Computed values

[r2SCAN] Ca4Ag3Ga (P4/mmm) (remark: metallic, and in good metals electrons carry most of the heat): bulk/shear modulus ratio = 2.03, longitudinal speed of sound = 3.83 km s⁻¹, transverse speed of sound = 2.09 km s⁻¹, average speed of sound = 2.33 km s⁻¹, Debye characteristic temperature = 238 K, κ_ph,min = 0.52 W/mK
[r2SCAN] intermetallic Y4Cu2In5 (P2/m, no. 10) (remark: metallic, and in good metals electrons carry most of the heat): bulk/shear modulus ratio = 2.00, longitudinal speed of sound = 4.06 km s⁻¹, transverse speed of sound = 2.23 km s⁻¹, average speed of sound = 2.48 km s⁻¹, Debye characteristic temperature = 257 K, κ_ph,min = 0.57 W/mK
[r2SCAN] magnesium niobium nitride Mg5Nb3N8 (R-3m, no. 166) (remark: metallic, and in good metals electrons carry most of the heat): bulk/shear modulus ratio = 1.37, longitudinal speed of sound = 8.92 km s⁻¹, transverse speed of sound = 5.43 km s⁻¹, average speed of sound = 5.99 km s⁻¹, Debye characteristic temperature = 818 K, κ_ph,min = 2.3 W/mK
[r2SCAN+U] MnTiO3 (Pnma): bulk/shear modulus ratio = 1.97, longitudinal speed of sound = 8.43 km s⁻¹, transverse speed of sound = 4.64 km s⁻¹, average speed of sound = 5.17 km s⁻¹, Debye characteristic temperature = 707 K, κ_ph,min = 2.1 W/mK